Calculated properties

At the AMSET (on HSE06's bands) level, BaSbO₂Cl (Cmcm, no. 63) shows a mobility of electrons in the photodiode of 10.7 cm²/(V s) and a mobility of holes in the photodiode of 2.1 cm²/(V s).

According to hybrid DFT (HSE06), H at an interstitial site neighboring a Mg substitutional on Ti in anatase TiO₂ (I4₁/amd, no. 141) (remark: the host may rearrange around Mg_Ti–H_i(+2); the host may rearrange around Mg_Ti(+1)) has a binding energy (positive if they attract) (Mg_Ti(+1) + H_i(+1) → Mg_Ti–H_i(+2)) of 0.16 eV.